Compound, Symmetry, Functional, Result
ordered Ti2CTe0.5Se0.5, "P-6m2, No. 187", SevenNet-l3i5 (machine-learned potential), cell volume V (8 atoms) 116.6 Å³; volume per atom 14.58 Å³
Sc3TiCu4, P4/mmm, DFT-PBEsol, cell volume V 127.0 Å³; number of atoms in the cell 8; volume per atom 15.88 Å³
Li3MgRe2Pd18, I4mm, DFT-PBEsol, cell volume V 686.4 Å³; number of formula units Z 2; volume per atom 14.30 Å³
TiVW, "P3m1, No. 156", LAK, cell volume V (Z = 1) 47.33 Å³